First-principles data

Within PET-OMAD-S (machine-learned potential), Sn2SiSe3S [Cm] is found to have a ΔEf of -0.41 eV atom⁻¹.
Within r²SCAN, TiPt8 [I4/mmm] (at 300 K) is found to have a cutoff frequency for 50% of the phonon heat transport of 68 cm^-1 and a cutoff frequency for 90% of the phonon heat transport of 129 cm^-1.
Within r2SCAN+rVV10 with HSE06 band edges, a nitrogen atom occupying a tellurium lattice site in stannite Cu2CdSiTe4 (growth conditions giving the lowest defect formation energy) is found to have a defect formation energy E^f for a mid-gap Fermi level of 3.23 eV.
Co4Zn [I4/m] (at 4 GPa) was studied in PBEsol (remark: without LO-TO splitting), where its highest-frequency Γ mode without LO–TO splitting equals 283 cm^-1.
Rb2VCl6 (rubidium vanadium chloride) [Immm] was studied in r2SCAN+U+rVV10, where its effective mass of electrons along the crystallographic a axis equals 1.4 m₀, its electron effective mass along b equals 2.7 m₀ and its electron effective mass along c equals 10 m₀.
Sr5Al5Ge (strontium aluminum germanide) [P-6m2] was studied in r²SCAN, where its incompressibility equals 39 GPa.
Within r²SCAN, the Sc-Au-Zn compound ScAu2Zn3 [P6/mmm] is found to have a rigidity modulus of 52.4 GPa, a Young's modulus of 137 GPa, a Poisson's ratio of 0.31, a density of 10.4 g/cm³, a bulk modulus under hydrostatic loading of 120 GPa and a universal anisotropy factor AU of 0.14.
Y6Rh2Te3S [C2/m] was studied in r2SCAN+rVV10, where its ρλ product along the least favorable axis equals 35.5 ×10⁻¹⁶ Ω m².
RbSrTaO4 [P21/m] was studied in r²SCAN, where its DOS effective mass md* of the conduction band equals 0.56 m₀, its electron effective density of states (Nc) at 300 K equals 1.1e+19 cm^-3, its energy separation between the two lowest conduction bands equals 1.35 eV, its mh* equals 5.6 m₀, its hole DOS effective mass equals 10 m₀ and its Nv at 300 K equals 8.5e+20 cm^-3.
KVH2Cl8 [P-1] was studied in r2SCAN+rVV10 shifted to the HSE06 gap, where its calculated E_onset − Eg equals 0.01 eV, its absorption threshold for vertical transitions at α = 10 μm⁻¹ equals 2.02 eV, its direct absorption coefficient at 589 nm equals 22 per μm and its limiting efficiency of a 0.5-micrometre-thick solar cell based on the direct absorption spectrum equals 23.9 %.
Within r2SCAN+SOC, Mg2SiGeP3Bi [P1] (remark: doubtful) is found to have a conduction-band effective mass of 0.30 m₀.
Within HSE06+BSE, Sr2LuAsO6 [C2/m] (lattice parameters set to Sr2LuSbO6 values) (remark: doubtful) is found to have an Eb^exc of the direct-exciton ground state of 0.598 eV and a RI at 589 nm (incl. excitons) of 2.041.
Within r²SCAN, Ca4MnN4 (calcium manganese nitride) [P-1] is found to have an average QTAIM atomic volume of Ca of 13.1 Å^3, an average QTAIM atomic volume of Mn of 9.9 Å^3 and an average QTAIM atomic volume of N of 18.0 Å^3.
Positive charge carriers (holes) in SrCdGe (strontium cadmium germanide) [Pnma] was studied in r2SCAN with spin–orbit coupling (remark: The undoped crystal's own electrons and holes change the coefficient by 10 μV/K or more up to 10²⁰ per cm³ at 300 K, up to 10²⁰ at 600 K and up to 10²¹ at 900 K, and the second set's often at heavier doping and lower temperature too. Those values, of which some even have their sign reversed, hang on the overlap, and on giving electrons and holes the same relaxation time. r2SCAN can close a real gap. HSE06 gives these bands no gap), where its Seebeck coefficient at 600 K and a carrier concentration of 1e+18 cm⁻³ equals -30 μV K⁻¹, its Seebeck coefficient at 600 K and a carrier concentration of 1e+19 cm⁻³ equals -29 μV K⁻¹, its Seebeck coefficient at 600 K and a carrier concentration of 1e+20 cm⁻³ equals -9 μV K⁻¹ and its Seebeck coefficient at 600 K and a carrier concentration of 1e+21 cm⁻³ equals 41 μV K⁻¹.
Within r2SCAN+rVV10, AgBiSnS3 (silver bismuth tin sulfide) [P3m1] is found to have a mean atomic volume of 22.9 Å³/atom.
amorphous Si42Ti32Ge26 oxide was studied in r2SCAN+rVV10 (remark: a learned potential made the glass), where its density equals 3.078 g/cm³, its Young's modulus equals 66.0 GPa, its average number of nearest neighbors per cation equals 4.31, its bond length averaged over all bonds equals 1.737 angstrom and its per-atom formation energy equals -2.71 eV atom⁻¹.
Within r²SCAN, Mg2NbGa4 [I4/mmm] is found to have an absolute value of the nuclear quadrupole coupling constant of niobium of 12.2 MHz, a frequency of the uppermost Nb NQR line of 2.03 MHz, an electric field gradient Vzz at Ga of -9.63 ×10²¹ V/m², an EFG asymmetry parameter η at the Ga site of 0.52, an absolute value of the nuclear quadrupole coupling constant of gallium of 39.8 MHz and a frequency of the uppermost Ga NQR line of 20.8 MHz.
Within WC, cubic gallium(III) antimonide (-1.5% equibiaxial strain in (110)) (remark: doubtful: the gap is so narrow that the bands may be crossed or inverted) is found to have a calculated band gap Eg of 0.03 eV. Experimentally, unstrained GaSb (cubic, F-43m) has a band gap of 0.7 eV (300 K).
Within RS-DDH, caesium lead triiodide (CsPbI3) [Cmcm] is found to have a calculated band gap Eg of 3.71 eV.
Sr2Pd3AuAs4 (strontium palladium gold arsenide) [P-4m2] was studied in r²SCAN, where its abs. cross section per particle volume (small sphere in water, 400–700 nm) equals 30 μm²/μm³ and its abs. cross section per particle volume (small sphere in water, 700–1350 nm) equals 5.6 μm²/μm³.
Within r2SCAN+rVV10 with HSE06 band edges, a chromium atom occupying a strontium lattice site in ordered SrSe0.75S0.25 [P4/mmm] (2h site at (0.5, 0.5, 0.25)) is found to have a zero-phonon transition energy for electron capture by the q = +1 defect of 1.76 eV, a relaxation energy for electron capture in charge state +1 of 0.75 eV, a ⟨ħω⟩ (e⁻ capture, initial q = +1) of 17 meV, a lower bound on the Huang–Rhys factor S for electron capture in charge state +1 of 43.0, a classical barrier height Eb for radiationless electron capture at defect charge +1 of 0.34 eV and a luminescence band maximum for radiative capture of an electron by the defect with charge +1 of 1.02 eV.
B2 uranium monoarsenide was studied in r2SCAN+SOC, where its calculated band gap Eg equals 0.00 eV. Experiment gives UAs (Fm-3m) a band gap of 0 eV (a metal, no gap).
Within r²SCAN, fluorite-type CoSi2 [Fm-3m] (+6.75% shear strain between [110] and [001]) is found to have a wavenumber of the lowest-lying optical phonon at the Brillouin zone centre (negative if imaginary) of 320.1 cm^-1.
Within r2SCAN+rVV10 and r2SCAN, K3PS4 [Pnma] is found to have a Frohlich coupling strength for holes of 4.73, a binding energy E_pol of a hole polaron of 124 meV, a hole polaron effective mass of 5.8 m₀ and an effective longitudinal optical phonon frequency of 24 meV.